## ordered Cd0.25Zn0.75Se (space group P-4m2, no. 115), F dopant on a Se site (F_{Se}), 2g (0, 0.5, 0.14)
r2SCAN+rVV10 with HSE06 band edges results
remark: further charges may be stable
transition level above valence band (+1/-1): 1.34 eV
transition level below conduction band (+1/-1): 0.76 eV

## Al2 Y1 (space group Fd-3m, no. 227)
PET-MAD (a learned potential that was trained on r2SCAN), at its own relaxed structure and not DFT's results
volume: 20.3 Å³/atom